- (100)-oriented Ba2BiScO6 surface (Fm-3m), outermost layer Ba2O2, subsurface BiScO4, from the bulk band edges: DFT-HSE06 surface electron affinity 1.5 eV
- (001)-oriented Cd2CuP2O8 surface (P-1), 19.5 Å film: TM surface electron affinity 5.1 eV
- AgCu2PS4 (Pmn21), (110) surface, ending in AgS over CuS, from the bulk band edges: DFT-r2SCAN surface electron affinity 3.5 eV
- (11-20)-oriented UBi2O6 surface (P-3m1), 7.7 Å film: DFT-HSE06 surface electron affinity 3.0 eV
- (110)-oriented AgAs3O8 surface (C2/m), outermost layer half a plane of AgAs, subsurface 2 O, from the bulk band edges: DFT-HSE06 surface electron affinity 4.5 eV
- (103)-oriented stannite Cu2MnSnSe4 surface (I-42m), outermost layer half a plane of Mn, subsurface Se, from the bulk band edges: DFT-HSE06 surface electron affinity 4.8 eV
- (11-20)-oriented ZrGe2O6 surface (P-31m), 9.8 Å film: DFT-PBEsol surface electron affinity 4.0 eV
- ordered HfSe1.5Te0.5 (Pm), two-dimensional (2D) nanosheet, 2 layers: HSE06+D3 surface electron affinity 4.8 eV
- CaLaFeSbO6 (P1), (100) surface, ending in O over O, O and CaLaFeSb, from the bulk band edges: DFT-HSE06 surface electron affinity 2.0 eV
- cotunnite (PbCl2), (101) face, outermost layer Cl, subsurface Pb, from the bulk band edges: r²SCAN+rVV10 surface electron affinity 3.1 eV
- (20-1)-oriented InSb2S4F surface (C2/m), outermost layer F, subsurface In, from the bulk band edges: r²SCAN+rVV10 surface electron affinity 4.8 eV
- (110)-oriented Ca2V2O7 surface (P-1), outermost layer 2 O, subsurface Ca, from the bulk band edges: DFT-HSE06 surface electron affinity 3.7 eV
- (001)-oriented TeO3 surface (C2/m), outermost layer 3 O, subsurface 2 Te, from the bulk band edges: r²SCAN+rVV10 surface electron affinity 6.7 eV
- (0001)-oriented InAlVF6 surface (P312), outermost layer half a plane of In, subsurface 3 F, from the bulk band edges: r²SCAN+U surface electron affinity 2.0 eV
- (010)-oriented Y2Se2S surface (Immm), outermost layer Y2Se2S, subsurface Y2Se2S, from the bulk band edges: r²SCAN+rVV10 surface electron affinity 4.2 eV
- TiSnPtSe6 (P312), sheet, 1 layer: r²SCAN+rVV10 surface electron affinity 5.4 eV